- CePu2O6 in P-3m1: r²SCAN+U total magnetic moment 0.00 μB per formula unit
- KSc4Zr4Nb2C9F2 in No. 166: DFT (r2SCAN) total magnetic moment 0.00 μB per formula unit
- VSb3S8 in R-3m: HSE06+D3(BJ) (remark: another spin order may be lower) total magnetic moment 2.00 μB per formula unit
- SrGa2I4 in C2/m: r²SCAN+rVV10 total magnetic moment 0.00 μB per formula unit
- K6Mn2O7 in P21/c: PBE+U total magnetic moment 0.00 μB per formula unit
- AgNiCoO4 (silver nickel cobalt oxide) in No. 13: DFT (r2SCAN) total magnetic moment 0.00 μB per formula unit
- SmInS3 in Pmc21: DFT (r2SCAN) (remark: 4f moments left out) total magnetic moment 0.00 μB per formula unit
- LiRhH (lithium rhodium hydride) in No. 123: DFT (r2SCAN) total magnetic moment 0.00 μB per formula unit
- Li2BiSb in P4/mmm: DFT (r2SCAN) total magnetic moment 0.00 μB per formula unit
- MnCo2As (manganese cobalt arsenide) in No. 82: DFT (r2SCAN) (remark: the magnetic order is undecided) total magnetic moment 0.00 μB per formula unit
- intermetallic BeFeCo2 in No. 225: rev-vdW-DF2 total magnetic moment 4.31 μB per formula unit
- ZrNbCoSi2 (zirconium niobium cobalt silicide) in No. 119: DFT (r2SCAN) (remark: another spin order may be lower) total magnetic moment 2.12 μB per formula unit
- Al3SbI6 in No. 4: r²SCAN+rVV10 total magnetic moment 0.00 μB per formula unit
- BaAlBO4 in Cm: hybrid DFT (HSE06) total magnetic moment 0.00 μB per formula unit
- Cu2Zn(PO4)(OH)3·2H2O in P21/c: DFT (r2SCAN) total magnetic moment 0.00 μB per formula unit
- Mn4H9 (manganese hydride) in No. 166: DFT (r2SCAN) total magnetic moment 0.00 μB per formula unit